First-principles data

r2SCAN run on monoclinic bismuth vanadium oxide Bi4V2O11 (P21) finished: unit cell volume = 574.9 Å³, number of atoms in the cell = 34, volume per atom = 16.91 Å³
r2SCAN run on monoclinic holmium rhodium germanide Ho2RhGe2 (C2/m) finished: unit cell volume (20 atoms) = 403.8 Å³
r2SCAN run on trigonal ordered Zr1.5Ti0.5InC (P3m1) finished: unit cell volume (8 atoms) = 140.6 Å³, volume per atom = 17.58 Å³
HSE06 run on hexagonal cesium potassium palladium germanide CsKPdGe2 (P-6m2) finished: unit cell volume (5 atoms) = 217.6 Å³, volume per atom = 43.52 Å³
r2SCAN run on Ce4UN5 (I4/mmm) finished: unit cell volume (20 atoms) = 319.8 Å³
optB88-vdW run on tetragonal BiOBr finished: unit cell volume (6 atoms) = 129.4 Å³
HSEsol run on chalcopyrite CuAlS2 (I-42d) finished: unit cell volume (16 atoms) = 290.4 Å³, volume per atom = 18.15 Å³
r2SCAN run on cubic Sc2RuNi intermetallic (Fm-3m) finished: unit cell volume = 255.9 Å³, number of formula units Z = 4